Computed values

Q: What does isotropic Eliashberg theory in r2SCAN give for V6RhGa (space group Pm-3, no. 200) (spin-orbit: if heavy)?
A: The superconducting transition temperature from isotropic Eliashberg theory is 7.5 K.

Task: estimate the Eliashberg theory (on r2SCAN's linear response, with PBEsol's spin-orbit correction) result for La2SnO (space group P4/nmm, no. 129) (spin-orbit: if heavy).
Answer: superconducting transition temperature from isotropic Eliashberg theory 0.0 K, anisotropic Eliashberg Tc (r2SCAN, with any spin-orbit correction) 0.3 K, electron-phonon coupling constant 0.34, logarithmic average phonon frequency ω_log in r2SCAN, including any spin-orbit correction 15.2 meV, Sommerfeld constant from r2SCAN with any spin-orbit coupling correction included 3.46 mJ/(mol K²) and λ⟨ω²⟩ (r2SCAN, with any SOC correction) 159 meV²